Na4EuGe2S6 [C2] | r2SCAN | E_above_hull 0.0 meV per atom | E_coh per atom 3.73 eV per atom | ρ 3.26 g/cc; vs lab value: Na4EuGe2S6 (monoclinic): density 3.23 g/cm³ (calculated from X-ray cell)